Task: estimate the DFT (PBEsol) result for CaP in P-6m2.
Answer: unit cell volume (4 atoms) 93.64 Å³

Q: What does DFT-LDA give for Co3Al8 in C2/m?
A: The unit cell volume is 282.1 Å³, the number of formula units Z is 2 and the volume per atom is 12.82 Å³.

Task: estimate the PBEsol+D3 result for Cu4SnSiS6 in Cm.
Answer: unit cell volume 431.8 Å³ and number of formula units Z 2

Q: What does MACE-MPA-0 (machine-learned potential) give for Ru2AlNi in Pmm2?
A: The unit cell volume (Z = 1) is 53.14 Å³.

Task: estimate the Stillinger-Weber (force field) result for ordered Cd0.2Hg0.8Te in R3m.
Answer: unit cell volume (hexagonal axes, 30 atoms) 1013 Å³ and volume per atom 33.76 Å³

Q: What does r2SCAN meta-GGA give for SrZnF4 in I41/a?
A: The unit cell volume (Z = 4) is 345.5 Å³.

Q: What does PET-OMAD-S (machine-learned potential) give for Cu3Bi in P63/mmc?
A: The unit cell volume (8 atoms) is 124.4 Å³.

Q: What does MACE-MPA-0 (machine-learned potential) give for zinc-blende manganese mononitride?
A: The unit cell volume is 79.15 Å³, the number of formula units Z is 4 and the volume per atom is 9.894 Å³.